First-principles data

Q: What does PBEsol give for YFeIn (C2/m) (at 2 GPa)?
A: The magnetic moment per atom is 0.14 μB per atom.

Q: What does r²SCAN give for the La-Ti-Sn compound LaTi2Sn (Cmcm)?
A: The slope of ln(magnetic moment) vs. ln(volume) is 2.44 and the bulk modulus B is 72.1 GPa.

Q: What does r²SCAN with HSE06 band edges give for fluorine substituting for oxygen (F_O) in scheelite-type VYO4?
A: The ZPL energy for hole capture by the 0 charge state is 2.88 eV, the reorganization energy for hole capture by the q = 0 defect is 0.96 eV, the average phonon energy ⟨ħω⟩ for hole trapping at a defect of charge 0 is 77 meV, the classical activation barrier to radiationless hole capture at a centre of charge 0 is 0.97 eV, the Eem (radiative h⁺ capture, initial charge 0) is 1.92 eV and the photoluminescence linewidth at room temperature for recombination of a valence-band hole with the defect in charge state 0 is 0.67 eV.

Q: What does HSEsol give for strontium magnesium arsenide (Sr2MgAs2) (Cmc21)?
A: The enthalpy of formation is -1.22 eV atom⁻¹.

Q: What does rMS-RPBEl give for Rh3Cu5 (I-4m2) (remark: doubtful: it includes the strain energy of another functional's geometry)?
A: The enthalpy of formation is 0.07 eV atom⁻¹.

Q: What does r²SCAN+rVV10 give for radium magnesium arsenide (Ra3Mg2As4) (C2/m)?
A: The solar absorptance at zero transmittance is 70 %, the daylight transmission at 10 nm thickness is 52 %, the hyperbolic bandwidth is 0.00 eV and the average imaginary part of the interband relative permittivity (800–2500 nm) is 0.97.

Task: estimate the HSE06 result for the gallium–aluminum complex (GaGe–AlGe) in diamond-cubic Ge (remark: shallow levels aren't counted).
Answer: lowest stable net charge -2 e

Task: estimate the r²SCAN+rVV10 result for thallium praseodymium yttrium telluride (Tl3PrY2Te6) (C2/m) (remark: 4f levels left out).
Answer: energy above the convex hull 3 meV atom⁻¹, crystal density 6.74 g cm⁻³ and E_form (SOC) -1.208 eV atom⁻¹

Q: What does r²SCAN give for AuNb2Si2Sb2 (P-4m2)?
A: The crystal density is 8.23 g cm⁻³, the energy relative to the most stable decomposition products is 144 meV atom⁻¹, the atomisation energy per atom is 4.64 eV atom⁻¹ and the D(EF) is 0.41 per eV per atom.

Q: What does r²SCAN give for the Li-La-Al-Sn compound Li3La2AlSn4 (P-4m2)?
A: The product of resistivity and electron mean free path along the least favourable axis is 243 ×10⁻¹⁶ Ω m².

Q: What does r²SCAN give for Sc6Ge2Te3S (C2/m)?
A: The cell volume per atom is 22.7 Å³/atom.

Task: estimate the r²SCAN + spin-orbit coupling result for hole transport in rubidium molybdenum selenide (RbMo3Se3) (P63/m) (remark: The undoped crystal's own electrons and holes change the coefficient by 10 μV/K or more up to 10²⁰ per cm³ at 300 K, up to 10²⁰ at 600 K and up to 10²⁰ at 900 K, and the second set's often at heavier doping and lower temperature too. Those values, of which some even have their sign reversed, hang on the gap, and on giving electrons and holes the same relaxation time. r2SCAN can close a real gap. HSE06 gives these bands no gap).
Answer: max. power factor/τ (T = 600 K) 0.74 ×10¹⁰ W/(m K² s) and max. power factor/τ (T = 900 K) 0.038 ×10¹⁰ W/(m K² s)

Task: estimate the rVV10 result for Al2TeSe4 (C2/m).
Answer: frequency of the lowest Γ-point optical mode (negative values denote imaginary frequencies) 53.03 cm-1

Q: What does HSE06 give for a niobium-site vacancy (VNb) in barium gallium niobium oxide (Ba2GaNbO6) (Fm-3m)?
A: The (0/−) charge transition level above the VBM is 1.78 eV, the (0/−) charge transition level below the CBM is 3.03 eV, the (−/2−) charge transition level above the VBM is 1.83 eV, the (−/2−) charge transition level below the CBM is 2.98 eV, the (2−/5−) charge transition level above the VBM is 1.91 eV and the (2−/5−) charge transition level below the CBM is 2.90 eV.

Task: estimate the r²SCAN+rVV10 result for C10H7ClN4O7 (P-1).
Answer: cell volume per atom 10.5 Å³/atom

Q: What does HSE06 give for chlorine substituting for oxygen (ClO) in bismuth indium oxide (BiInO3) (Pna21) (site 4a at 0.17 0.16 0.23)?
A: The (+/0) charge transition level above the VBM is 3.47 eV, the (+/0) charge transition level below the CBM is 0.70 eV, the (0/−) charge transition level above the VBM is 3.50 eV and the (0/−) charge transition level below the CBM is 0.68 eV.